compound  space group  system  method  remark  result
Ni3Ge  Pmmn  (001) surface, 8.6 Å film  PET-OMat-S (machine-learned potential)  -  E_surf 1.48 J/m2
Pm-3m Ti3AlC(100) on Fm-3m PbS(100)  -  -  r2SCAN+rVV10  -  shortest film–substrate distance 2.38 angstrom
Zr₂TiSiO₈  No. 35  Nb substitutional on Ti (NbTi), 1 of 4 replaced  RS-DDH  -  calculated ε(lowest unoccupied) − ε(highest occupied) 2.093 eV; total magnetic moment per cell 1 Bohr magnetons; maximum spin magnetic moment on a single atom 0.455 Bohr magnetons
(0001)-oriented NiCuSi surface  No. 194  spin-unpolarized  DFT-r2SCAN  -  WF 4.62 eV
CuGaS₂(110)/GaP(110)  -  -  r2SCAN+rVV10 with HSE06 band edges  -  band offset VBM(CuGaS₂) − VBM(GaP) -0.18 eV
FrAl₂F₇  No. 10  -  DFT-r2SCAN  -  hull distance 39 meV/atom; ρ 4.46 g/cc; formation energy per atom including spin-orbit coupling -3.682 eV atom⁻¹
zinc blende indium phosphide  -  diffusion of interstitial Pd, net charge 0  DFT-HSE06  -  ΔEm for three-dimensional migration 0.58 eV
S₀.₂₆₂Sn₀.₇₃₈O₂  No. 136  substitutionally disordered alloy  DFT-r2SCAN  The cell didn't keep the structure that is given, since its atoms lie 0.29 Å (rms) from their sites, so its values are those of a distorted form; Its mixing energy is beyond any such alloy's, so the calculation probably failed  average Sn–O bond length 2.09 angstrom; average S–O bond length 2.13 angstrom